Computed values

r2SCAN gives Sc2Nb3Si4 (space group P21/c) a volume of 16.8 Å3/atom. r2SCAN predicts that Rb6Si2O7 (space group P21/c) has an E_f of -2.32 eV/atom. r2SCAN gives NiPt3 (space group R-3m, No. 166) a density of states at the Fermi level with spin-orbit coupling of 0.76 per eV per atom and a cohesion energy calculated with SO coupling of 5.09 eV/atom. r2SCAN gives MoNi4Rh (space group C2/m, No. 12) a mean Bader effective charge QB of Mo of 0.79 e, a mean Bader effective charge QB of Ni of -0.10 e and a mean Bader effective charge QB of Rh of -0.41 e. r2SCAN gives a neutral Ba monovacancy (V_Ba) in BaLaGaO4 (space group P212121, No. 19) (Ba-rich limit) a formation energy of 9.08 eV. r2SCAN gives Au8Sn (space group I4/mmm, No. 139) a N(E) within ~0.4 eV of EF of 0.306 states/eV per atom. PBEsol gives KMgCuS2 (space group P2/c, No. 13) (strained +3% in shear between [001] and [010]) a ΔE vs. the undeformed cell of 1.037 meV per atom and a σ_shear of 0.482 GPa. HSE06 gives MgNi2AuN (space group P4/mmm) a N(E) within ~0.4 eV of EF of 0.349 states/eV per atom.